DFT results

With r2SCAN+rVV10, we obtain for CaSnTe2 (Pm) a unit cell volume (Z = 1) of 128.6 Å³. With r2SCAN, we obtain for NiIr4 (I4/m) a volume of the conventional unit cell of 135.8 Å³ and a number of atoms in the cell of 10. Calculations on MnCo2Al3 (P4/mmm) with HSEsol (remark: doubtful) yield a conventional cell volume (Z = 1) of 76.42 Å³. With r2SCAN, we obtain for CdSn2F6 (P1) a unit-cell volume (18 atoms) of 282.2 Å³. Calculations on La2Au (Cmc21) with r2SCAN yield a cell volume V of 386.5 Å³ and a number of formula units Z of 4. With r2SCAN, we obtain for SrPd3Se4 (Pm-3n) a cell volume V (16 atoms) of 353.4 Å³. With r2SCAN, we obtain for La2ReH6 (Fm-3m) a unit cell volume (36 atoms) of 433.4 Å³. With r2SCAN, we obtain for BaMo2O4(AsO4)2 (P21/c) a conventional cell volume of 494.7 Å³ and a number of formula units Z of 2. Calculations on CdHfN2 (I41/amd) with WC yield a unit cell volume of 200.9 Å³, a number of atoms in the cell of 16 and a volume per atom of 12.56 Å³. With PBEsol, we obtain for B1 calcium monotelluride a cell volume V (Z = 4) of 249.1 Å³. Calculations on RbBaNpO4 (I4mm) with r2SCAN+U yield a unit cell volume (Z = 2) of 262.5 Å³. Calculations on Al2NP (Pmn21) with PBEsol yield a volume of the conventional unit cell (8 atoms) of 116.5 Å³. Calculations on rhombohedral potassium niobium oxide with LDA yield a volume of the unit cell (hexagonal axes) of 185.5 Å³ and a number of atoms in the cell of 15. With r2SCAN, we obtain for CrB2 (chromium diboride) (R-3m) a cell volume (hexagonal axes, 54 atoms) of 421.2 Å³. Calculations on Sb2S2Te (C2/m) with LDA yield a volume of the conventional unit cell of 253.2 Å³, a number of atoms in the cell of 10 and a volume per atom of 25.32 Å³. Calculations on Li3Sc(BO3)2 (C2) with r2SCAN yield a volume of the conventional unit cell of 225.8 Å³, a number of formula units Z of 2 and a volume per atom of 9.410 Å³. With r2SCAN, we obtain for Y3GaAlN5 (R3m) a unit cell volume (hexagonal axes) of 456.5 Å³, a number of atoms in the cell of 30 and a volume per atom of 15.22 Å³. Calculations on BaCu2Al (C2/m) with rMS-RPBEl yield a cell volume of 186.4 Å³ and a number of atoms in the cell of 8. With r2SCAN, we obtain for Tl2CaMn2Te4 (C2/m) a unit cell volume (18 atoms) of 593.8 Å³. With r2SCAN, we obtain for CuIn4 (P4/mmm) a unit-cell volume of 119.4 Å³ and a number of formula units Z of 1. Calculations on Li2TaNbO6 (R3) with r2SCAN yield a cell volume (hexagonal axes) of 316.2 Å³ and a number of formula units Z of 3. With r2SCAN, we obtain for La2Pd4GaGe3 (P-4m2) a unit cell volume (Z = 1) of 194.5 Å³. With r2SCAN, we obtain for ScCo2 (Fd-3m) a unit cell volume of 328.1 Å³ and a number of formula units Z of 8. Calculations on NaScO2 (I41/amd) with PET-OMat-S (machine-learned potential) yield a volume of the unit cell of 186.3 Å³ and a number of formula units Z of 4.